Computed values

| Formula | Symmetry | Functional | Result |
|---|---|---|---|
| stannic fluoride | I-43m | HSE06+D3 | wavenumber of the lowest-lying optical phonon at the Brillouin zone centre (negative if imaginary) 55.94 1/cm |
| CoMg5O6 | C2/m | r²SCAN+U and HSE06 | static εr 10.2 |
| ordered Ba0.75Sr0.25Mg2 | R3m | DFT (r2SCAN) | formation energy from the elements -0.09 eV atom⁻¹ |
| CrN2Zn | Pna2_1 | DFT (r2SCAN) | formation energy from the elements -0.41 eV atom⁻¹ |